Simulation summary

cubic double perovskite Ba$_2$MgWO$_6$ / optB88-vdW / conventional cell volume (40 atoms): 538.8 Å³